Computed values

## orthorhombic BFeSi (#58), double counting: fixed, bands: pbesol, kelvin: 600
PBEsol+DMFT at 600 K with a fixed double counting results
proportion of states on the magnetic ions at the poorer edge of the DMFT band gap, defined as 0 if the gap is absent or set by a broad band: 0.00 %
electronic heat capacity coefficient by DMFT: 5.58 mJ/(mol K²)